DFT results

Nb₈Co₂RhSb₄ [I4̄2m] was studied in DFT-r2SCAN, where its plasma frequency ω_p equals 1.89 eV, its r.m.s. Fermi speed equals 1.86 ×10⁵ m/s, its ρ_0 × λ equals 28.5 ×10⁻¹⁶ Ω m², its minimum unscreened plasma frequency equals 1.80 eV, its ω_p,max equals 2.06 eV and its ρλ along the most favorable axis equals 22.7 ×10⁻¹⁶ Ω m². Within DFT-r2SCAN, Mn4Fe8GeSi3 [R-3m] is found to have a plasma frequency ω_p of 2.93 eV, a r.m.s. Fermi speed of 2.56 ×10⁵ m/s, a ρ_0 × λ of 16.2 ×10⁻¹⁶ Ω m², a minimum unscreened plasma frequency of 0.72 eV, an ω_p,max of 3.55 eV and a ρλ along the most favorable axis of 11.1 ×10⁻¹⁶ Ω m².